* dimorphite (As4S3) (Pnma), temperature: 600, bands: hse06, doping: 21: Boltzmann transport at a constant relaxation time (r2SCAN's bands fitted to HSE06's, with spin-orbit coupling) Seebeck coefficient with 10²¹ holes per cm³ at 600 K from the bands alone 136 μV/K, conductivity mass with 10²¹ holes per cm³ at 600 K 2.93 mₑ, complexity factor with 10²¹ holes per cm³ at 600 K 0.9, peak power factor with holes at 600 K for 10 fs 19.4 μW/(cm K²), peak power factor with holes at 600 K for 10 fs along the best axis 26.3 μW/(cm K²), ratio of the best axis's peak power factor with holes at 600 K to the worst axis's at that doping 1.9